- amorphous Zr0.9Al0.1O1.95 on Si: r2SCAN meta-GGA (remark: a learned potential made the glass; this method failed its lab check) insulator density 5.057 g/cm³, insulator's optical permittivity 4.309